Computed values

Formula  Space group  Case  Method  Result
Fm-3m Ir(111) on Imm2 SrSi6N8(010)  -  -  r2SCAN+rVV10  shortest interatomic distance across the interface 2.07 Å; interface dipole (ID) 0.0373 eV
AuTi2  I4/mmm  -  r2SCAN  C11 231 GPa; C12 73.3 GPa; C13 134 GPa; C33 176 GPa; C44 101 GPa; C66 48.5 GPa
LaSc0.25Pd0.75O3  Pnma  random solid solution  r2SCAN  average volume per atom 13.1 Å³/atom
Co3Y5  I4/mcm  -  r2SCAN  ħω_p 1.85 eV; r.m.s. Fermi speed 2.23 ×10⁵ m/s; λ × ρ0 33.8 ×10⁻¹⁶ Ω m²; smallest intraband plasma frequency 1.82 eV; Drude plasma energy (maximum over directions) 1.93 eV; resistivity scaling figure of merit ρλ for the best axis 31.5 ×10⁻¹⁶ Ω m²